Computed values

Task: estimate the v2-sregTM result for TaCoNiAl (F4̄3m, cubic) (periodic 1/1 multilayer).
Answer: density of states N(E) averaged over approximately EF ± 0.4 eV 0.884 states/eV per atom

Q: What does MACE-MPA-0+D3(BJ) (machine-learned potential) give for CsRbK₄O₂Cl₂ (P4/m, tetragonal)?
A: The mean atomic volume is 28.6 A^3/atom.

Q: What does DFT-r2SCAN give for praseodymium oxyselenide(011̄1) surface (P3̄m1, trigonal) (top layer O, then Pr)?
A: The surface energy σ is 0.65 J/m^2.

Task: estimate the DFT-r2SCAN result for BaCu₂P₄(0 0 1) surface (Fddd, orthorhombic) (top layer 2 P, then Cu).
Answer: work function Φ 5.03 eV

Q: What does r2SCAN+rVV10 give for Ba₃CmSe₇ (Imm2, orthorhombic)?
A: The formation energy with SOC is -1.739 eV per atom and the density of states at the Fermi energy including spin-orbit interaction is 0.55 per eV per atom.

Q: What does r2SCAN+rVV10 with HSE06 band edges give for a full-Heusler Co₂FeAl(111)/rhombohedral RbDyO₂(0001) Schottky contact (remark: this method failed a lab check: a barrier's change between two metals on one substrate; 4f levels left out)?
A: The n-SBH is 4.31 eV and the p-SBH is 0.72 eV.

Q: What does r2SCAN+rVV10 give for K₄NaCuO₂S (P4/mmm, tetragonal)?
A: The O-site Vzz is 6.53 ×10²¹ V/m², the O quadrupolar asymmetry parameter ηQ is 0.00, the size of the O NMR quadrupolar coupling CQ is 4.04 MHz, the highest zero-field quadrupole resonance frequency of the O nuclei is 1.21 MHz, the S-site Vzz is -1.31 ×10²¹ V/m² and the S quadrupolar asymmetry parameter ηQ is 0.00.

Q: What does DFT-r2SCAN give for Na₂HgGaF₈ (Cmmm, orthorhombic)?
A: The modulus of the Hg atomic spin moment with SO coupling is 0.31 μB.

Q: What does r2SCAN+U give for Ag₂Ni₂AsO₆ (C2/m, monoclinic)?
A: The bare plasma frequency ωpl is 1.30 eV, the √⟨v_F²⟩ is 1.63 ×10⁵ m/s, the product of resistivity and mean free path is 51.9 ×10⁻¹⁶ Ω m², the minimum unscreened plasma frequency is 1.04 eV, the maximum plasma frequency is 1.59 eV and the resistivity × MFP along the best axis is 38.4 ×10⁻¹⁶ Ω m².

Task: estimate the r2SCAN+rVV10 result for Ba₆TlSb₂I₃ (C2/m, monoclinic).
Answer: Tl-site Vzz -53.5 ×10²¹ V/m², Tl quadrupolar asymmetry parameter ηQ 0.19, Sb-site Vzz 4.28 ×10²¹ V/m², Sb quadrupolar asymmetry parameter ηQ 0.51, size of the Sb NMR quadrupolar coupling CQ 56.3 MHz and highest zero-field quadrupole resonance frequency of the Sb nuclei 16.1 MHz

Q: What does DFT-PBEsol give for CoPtNi₃Al₅ (I4mm, tetragonal)?
A: The mean atomic volume is 12.2 A^3/atom.

Task: estimate the PET-OMAD-S (machine-learned potential) result for a neutral Ga-on-P antisite in In2Ga2PAs3 (P3m1) (32-atom cell, from the pure elements).
Answer: defect formation enthalpy ΔHf 1.66 eV

Task: estimate the HSE06 + spin-orbit coupling result for Ag₃Bi₃SnSe₈ (R3̄m, rhombohedral).
Answer: thermopower S (undoped, T = 300 K) 169 μV K⁻¹, thermopower S (undoped, T = 600 K) 83 μV K⁻¹ and thermopower S (undoped, T = 900 K) 79 μV K⁻¹

Task: estimate the DFT-r2SCAN result for Zr₂NbZn (P4/mmm, tetragonal).
Answer: size of the Nb NMR quadrupolar coupling CQ 52.6 MHz, highest zero-field quadrupole resonance frequency of the Nb nuclei 8.77 MHz, Zn-site Vzz -2.47 ×10²¹ V/m², Zn quadrupolar asymmetry parameter ηQ 0.00, size of the Zn NMR quadrupolar coupling CQ 7.29 MHz and highest zero-field quadrupole resonance frequency of the Zn nuclei 2.19 MHz

Task: estimate the r2SCAN+rVV10 result for Ag₃SnSe₂S₂(0 0 1) surface (C2, monoclinic) (top layer half a layer of Ag, then Se).
Answer: surface energy σ 0.45 J/m^2

Q: What does revM06 give for Sn4SeTe3 (Cmmm) (remark: doubtful)?
A: The calculated maximum gap around the Fermi energy is 1.004 eV and the calculated energy gap between occupied and unoccupied states is 1.004 eV.